Simulation summary

RuPt2Zn (P4/mmm) was studied in PBEsol+DMFT, where its linear specific heat coefficient γ equals 10.344 mJ/(mol K²). Ti3Co5Al4 (Pmm2) was studied in PBEsol+DMFT, where its linear specific heat coefficient γ equals 31.03 mJ/(mol K²). The (100) surface plane of IrPdZnSn (I-4m2) (thickness t = 6.2 Å) was studied in PBEsol+DMFT, where its linear specific heat coefficient γ equals 4.152 mJ/(mol K²). Within PBEsol+DMFT, Ni3GeS4 (Pmm2) is found to have a linear specific heat coefficient γ of 24.720 mJ/(mol K²).